We ran HSEsol on Ta6SnAu [Pm-3] and found that its unit cell volume is 141.6 Å³ and its number of atoms in the cell is 8.
We ran HSE03 on tetragonal WRu8 [I4/mmm] and found that its unit cell volume (18 atoms) is 244.6 Å³.
When hexagonal Th2Sn [P63/mmc] is calculated with r2SCAN, the volume of the conventional unit cell is 181.0 Å³ and the number of formula units Z is 2.
We ran PBEsol on orthorhombic ScVSi4 [F222] and found that its unit cell volume is 338.0 Å³ and its number of formula units Z is 4.
When trigonal In2GaAl3P6 [P31m] is calculated with LDA, the volume of the unit cell (Z = 1) is 257.8 Å³.
We ran PBEsol on tetragonal Co3IrPt4Si4 [I-42m] and found that its cell volume (Z = 2) is 312.5 Å³.
When Sc3GaO6 [Ia-3] is calculated with HSE06, the conventional cell volume is 910.4 Å³, the number of atoms in the cell is 80 and the volume per atom is 11.38 Å³.
We ran PBE on hexagonal NbCrSi [P-62m] and found that its unit-cell volume is 126.5 Å³, its number of atoms in the cell is 9 and its volume per atom is 14.06 Å³.
We ran r2SCAN on tetragonal BaCuSn3 [I4mm] and found that its unit cell volume (Z = 2) is 269.3 Å³ and its volume per atom is 26.93 Å³.
When hexagonal SnSi [P63mc] is calculated with PBE, the conventional cell volume (4 atoms) is 111.7 Å³ and the volume per atom is 27.93 Å³.
We ran r2SCAN on cubic InZn [Fd-3m] and found that its volume of the conventional unit cell (16 atoms) is 336.9 Å³.
When L21 ZrNi2Ga is calculated with r2SCAN, the unit cell volume (16 atoms) is 222.7 Å³ and the volume per atom is 13.92 Å³.
When orthorhombic Cs2LiVO4 [Cmc21] is calculated with r2SCAN, the cell volume is 605.1 Å³, the number of atoms in the cell is 32 and the volume per atom is 18.91 Å³.
We ran r2SCAN on C15 GdIr2 and found that its unit cell volume is 433.0 Å³ and its number of formula units Z is 8.
When CaLaPd2As2 [P-3m1] is calculated with r2SCAN, the cell volume (Z = 1) is 131.2 Å³.
We ran r²SCAN+rVV10 on Cs2Zn2AsP [P-6m2] and found that its volume of the conventional unit cell is 173.4 Å³ and its number of atoms in the cell is 6.